AgNCO [Cmcm]; HSE06+D3 (remark: doubtful: it relaxed to a cell whose proportions differ from the given one's by over 8%); unit-cell volume 254.3 Å³; number of atoms in the cell 16
triclinic intermetallic NbRh4Pt2 [P1]; DFT-r2SCAN; unit-cell volume 205.2 Å³; number of atoms in the cell 14
tetragonal intermetallic TiTa8 [I4/mmm]; DFT-PBEsol; unit-cell volume (18 atoms) 315.3 Å³; volume per atom 17.52 Å³
trigonal MnCo2As2 (manganese cobalt arsenide) [P-3m1]; DFT-PBEsol; unit-cell volume (Z = 1) 67.16 Å³
trigonal ScGaN2 (scandium gallium nitride) [P3m1]; PET-OMat-S (machine-learned potential); unit-cell volume 52.92 Å³; number of formula units Z 1
tetragonal Al2CTe [I-42d]; HSE06+D3; unit-cell volume (Z = 4) 286.2 Å³
hexagonal intermetallic Hf6HgPb2 [P-62m]; PET-OMAD-S (machine-learned potential) (remark: doubtful: it relaxed to a cell whose proportions differ from the given one's by over 8%); unit-cell volume (Z = 1) 196.1 Å³; volume per atom 21.78 Å³
rhombohedral Nb2Mo4PdHg5C4 [R-3m]; DFT-r2SCAN; unit-cell volume (hexagonal axes) 1453 Å³; number of formula units Z 6
TaTe2 [R-3m]; DFT (LDA); unit-cell volume (hexagonal axes) 227.0 Å³; number of atoms in the cell 9
orthorhombic HfSiO4 [Cmmm]; r2SCAN+D3(BJ)-ATM; unit-cell volume 121.1 Å³; number of atoms in the cell 12
orthorhombic intermetallic ReFe [Pmma]; PET-OMat-S (machine-learned potential); unit-cell volume 50.82 Å³; number of formula units Z 2
orthorhombic Mo2TaNbC4 (molybdenum tantalum niobium carbide) [Pmmm]; BEEF-vdW; unit-cell volume 86.88 Å³; number of atoms in the cell 8
monoclinic Ca2CdI6 (calcium cadmium iodide) [C2/m]; r2SCAN+D3(BJ); unit-cell volume 703.9 Å³; number of atoms in the cell 18; volume per atom 39.10 Å³
monoclinic intermetallic Zr2Pt2Zn3 [C2/m]; DFT-r2SCAN; unit-cell volume 236.6 Å³; number of atoms in the cell 14
triclinic C17H13BrN4O2 [P-1]; r2SCAN+rVV10; unit-cell volume (74 atoms) 723.0 Å³; volume per atom 9.770 Å³
orthorhombic CaB4O7 [Cmcm]; SevenNet-0 (machine-learned potential); unit-cell volume (48 atoms) 406.3 Å³
Ba5Co5O13Cl [C2/m]; r2SCAN+U; unit-cell volume 1368 Å³; number of atoms in the cell 96
trigonal Mg2HgBeTe4 (magnesium mercury beryllium telluride) [P3m1]; WC; unit-cell volume (Z = 1) 246.7 Å³
tetragonal intermetallic HfZrZn2 [P4mm]; optB88-vdW; unit-cell volume (4 atoms) 74.03 Å³
bcc Fe [Im-3m]; DFT-r2SCAN; unit-cell volume 23.76 Å³; number of atoms in the cell 2; volume per atom 11.88 Å³
monoclinic Na2HfSe3 (sodium hafnium selenide) [C2/c]; r2SCAN+rVV10; unit-cell volume 1116 Å³; number of formula units Z 8
NiAl2 [Immm]; DFT (LDA); unit-cell volume 76.20 Å³; number of formula units Z 2
rhombohedral KScIn2Cl6 (potassium scandium indium chloride) [R-3]; r2SCAN+rVV10; unit-cell volume (hexagonal axes, 30 atoms) 875.4 Å³
orthorhombic intermetallic AgAu4In [Cmmm]; DFT-r2SCAN; unit-cell volume (12 atoms) 218.8 Å³